Task: estimate the r2SCAN result for Ca3Y3Pt4 in Amm2.
Answer: width of the photon-energy range with hyperbolic dispersion 0.00 eV and average interband contribution to Im(ε) in the 800–2500 nm range 38

Task: estimate the r2SCAN result for SrPtAl in Pnma.
Answer: width of the photon-energy range with hyperbolic dispersion 0.00 eV and average interband contribution to Im(ε) in the 800–2500 nm range 35

Q: What does r2SCAN give for CaPt5 in P6/mmm?
A: The width of the photon-energy range with hyperbolic dispersion is 0.00 eV and the average interband contribution to Im(ε) in the 800–2500 nm range is 55.

Q: What does r2SCAN give for ScPd2Ge3 in I4/mmm?
A: The width of the photon-energy range with hyperbolic dispersion is 0.00 eV and the average interband contribution to Im(ε) in the 800–2500 nm range is 39.